At the r²SCAN level, Rb2SrCd2O4 (C2/m) shows a volume of the unit cell (Z = 2) of 358.8 Å³ and a volume per atom of 19.93 Å³.
According to GGA-PBEsol, Li2Br3 (R-3c) has a volume of the unit cell (hexagonal axes, Z = 6) of 666.4 Å³.
At the PBE+U level, Cs3CrF7 (P4/mbm) shows a volume of the unit cell of 468.6 Å³ and a number of atoms in the cell of 22.
At the LDA level, hcp Cd shows a volume of the unit cell of 40.60 Å³ and a number of atoms in the cell of 2.